Crystal, Method, Remark, Result
Ba₂ZnN₂ (110) (I4/mmm)/Cu₂O (110) (Pn3̄m) heterointerface, r²SCAN+rVV10 with HSE06 band edges, -, valence band offset of the film with respect to the substrate 0.54 eV; conduction band offset of the film with respect to the substrate -0.23 eV
Pb₂O₃ (100) (P2₁/c)/Ge (110) (Fd3̄m) heterointerface, r²SCAN+rVV10 with HSE06 band edges, -, valence band offset of the film with respect to the substrate -1.23 eV; conduction band offset of the film with respect to the substrate 0.0822 eV
F-43m InP(110) on I-42d CuInSe2(110), HSE, -, valence band offset of the film with respect to the substrate -0.23 eV
Te (101̄0) (P3₁21)/GeO₂ (100) (P4₂/mnm) heterointerface, r²SCAN+rVV10 with HSE06 band edges, -, valence band offset of the film with respect to the substrate 4.05 eV; conduction band offset of the film with respect to the substrate 0.71 eV
BN (0001) (P6₃/mmc)/Al₅C₃N (0001) (P6₃/mmc) heterointerface, r²SCAN+rVV10 with HSE06 band edges, -, valence band offset of the film with respect to the substrate -2.15 eV; conduction band offset of the film with respect to the substrate 1.07 eV
LaYO₃ (100) (Pnma)/BaMoO₄ (001) (I4₁/a) heterointerface, r²SCAN+rVV10 with HSE06 band edges, -, valence band offset of the film with respect to the substrate 1.43 eV; conduction band offset of the film with respect to the substrate 2.26 eV
R3m GeTe(11-20) on Fddd Sc2S3(001), r²SCAN+rVV10 with HSE06 band edges, -, valence band offset of the film with respect to the substrate 1.40 eV
GeO₂ (101) (P4₂/mnm)/Ga₂Te₅ (121) (I4/m) heterointerface, r²SCAN+rVV10 with HSE06 band edges, -, valence band offset of the film with respect to the substrate -2.29 eV; conduction band offset of the film with respect to the substrate -0.04 eV
Ge (110) (Fd3̄m)/ZnGeAs₂ (110) (I4̄2d) heterointerface, r²SCAN+rVV10 with HSE06 band edges, not checked against measurements, valence band offset of the film with respect to the substrate 0.48 eV; conduction band offset of the film with respect to the substrate 0.13 eV
R-3m AgScO2(01-12) on F-43m ZnTe(110), r²SCAN+rVV10 with HSE06 band edges, -, valence band offset of the film with respect to the substrate -1.57 eV; conduction band offset of the film with respect to the substrate -0.08 eV
P41212 MgAs4(103) on I-4 Cu2ZnSnS4(100), r²SCAN+rVV10 with HSE06 band edges, -, valence band offset of the film with respect to the substrate 0.355 eV; conduction band offset of the film with respect to the substrate 0.428 eV
R-3m RbLuSe2(0001) on P4/nmm LaOCl(001), r²SCAN+rVV10 with HSE06 band edges, -, valence band offset of the film with respect to the substrate 4.93 eV; conduction band offset of the film with respect to the substrate 1.99 eV